Computed values

Task: estimate the HSE result for the complex formed by a Te dopant on an As site and a C dopant on an As site in AlAs.
Answer: net spin magnetic moment ms at defect charge 0 0 μ_B

Q: What does HSE give for the complex formed by a Ta dopant on a Hf site and an Al dopant on a Zr site in ordered Hf0.5Zr0.5O2 (space group Pc, monoclinic) (ordered arrangement of the alloy atoms) (remark: some electrons of Al_Zr–Ta_Hf(-4) may be the host's own)?
A: The net spin magnetic moment ms at defect charge -4 is 0 μ_B.

Task: estimate the HSE result for Al on Zn's site next to Mg on Zn's site in wurtzite ZnO (space group P63mc).
Answer: net spin magnetic moment ms at defect charge +1 0 μ_B

Q: What does HSE give for the complex formed by a Hf dopant on a Si site and an As dopant on a Si site in alpha-quartz SiO2 (space group P3221, trigonal)?
A: The net spin magnetic moment ms at defect charge +1 is 0 μ_B.

Task: estimate the HSE result for the complex formed by an In-site vacancy and a F dopant on an O site in bixbyite In2O3 (space group Ia-3, cubic) (remark: the host may rearrange around F_O–v_In(+2)).
Answer: net spin magnetic moment ms at defect charge +2 2 μ_B

Q: What does HSE give for an oxygen divacancy in o-HfO2 (space group Pca21, orthorhombic)?
A: The net spin magnetic moment ms at defect charge +4 is 0 μ_B, the net spin magnetic moment ms at defect charge +2 is 0 μ_B, the net spin magnetic moment ms at defect charge +1 is 1 μ_B, the net spin magnetic moment ms at defect charge 0 is 0 μ_B, the net spin magnetic moment ms at defect charge -2 is 0 μ_B and the net spin magnetic moment ms at defect charge -4 is 0 μ_B.

Q: What does HSE give for Ge on Si's site next to interstitial H in 4H-SiC (space group P63mc)?
A: The net spin magnetic moment ms at defect charge +1 is 0 μ_B and the net spin magnetic moment ms at defect charge -1 is 0 μ_B.

Task: estimate the HSE result for the complex formed by a H interstitial and a Si dopant on a Sc site in cubic Sc2O3.
Answer: net spin magnetic moment ms at defect charge +2 0 μ_B, net spin magnetic moment ms at defect charge 0 0 μ_B and net spin magnetic moment ms at defect charge -2 0 μ_B